Calculations on V2FeB6 (space group #166) with DFT (r2SCAN) yield a total magnetic moment per atom of 0.00 Bohr magnetons per atom. Calculations on NbSiP (space group #129) with DFT (r2SCAN) yield a mean atomic volume of 15.2 Å^3/atom. With DFT (r2SCAN), we obtain for NiAs-type scandium monotelluride a mean atomic volume of 25.7 Å^3/atom. With DFT-PBE, we obtain for Rb2Ba4O (space group #216) a max. atomic moment of 0.07 μB, a magnetic polarization J of 0.03 T, an abs(P(EF)) of 15 % and a ferromagnetic stabilization energy relative to the lowest competing magnetic order of 13 meV per magnetic atom. Calculations on thortveitite-type cadmium pyroarsenate with PBE0@PBE yield a calculated band gap of 4.14 eV. Calculations on lead zinc tungstate (space group #146) with DFT (r2SCAN) yield a ΔHf of -1.79 eV atom⁻¹. Calculations on barium sulfide (space group #225) (on the lattice of PbS) with HSE06@PBE yield a calculated band gap of 2.40 eV. When unstrained BaS (rock salt, Fm-3m) is measured, the band gap is 3.8 eV (indirect). Calculations on Cs2Ga2As2O7 (space group #44) with hybrid DFT (HSE06) yield a calculated band gap of 4.93 eV. Calculations on Ga2AlN3 (space group #119) with DFT-PBEsol yield a mean atomic volume of 11.1 Å^3/atom. Calculations on tetragonal perovskite lead titanate (temperature: 300, carriers: holes, doping: 19) with DFT (r2SCAN) yield an AMSET hole mobility along the second-best axis at 300 K of 57 cm²/Vs, a polar optical phonon (POP) fraction of intrinsic hole scattering at 300 K of 72 %, an inverse hole lifetime due to polar phonons in the impurity-free crystal at 300 K of 44.2 per ps, an AMSET carrier mobility at a p-type doping level of 10¹⁹ cm⁻³ and T = 300 K of 77 cm²/Vs, an AMSET electrical conductivity at 300 K for a hole concentration of 10¹⁹ cm⁻³ of 123 S/cm and a ZT_max (p-type, T = 300 K, κph assumed) of 0.28. Calculations on PbBi2O4Br2 (space group #139) with r2SCANh yield a total magnetic moment per atom of 0.00 Bohr magnetons per atom. With r2SCAN+rVV10, we obtain for Y4NiMn3O12 (space group P-1) a ΔHf of -3.01 eV atom⁻¹. With DFT (LDA), we obtain for a sheet of boron nitride (space group #187) (1 layer) a cleaving energy of 0.16 J m-2. Calculations on CdHfF6 (space group #225) with r2SCAN, of the electrons alone, at long wavelengths yield an optical index n of 1.416 and a birefringence of 0.000. Calculations on InB2N2Sb (space group #156) with r2SCAN+rVV10 yield a D(E) averaged from about 0.2 eV below to about 0.2 eV above EF of 0.123 states/eV per atom. Calculations on Na2Li2SrP2 (space group #166) with r2SCAN+rVV10 yield a mean atomic volume of 20.6 Å^3/atom.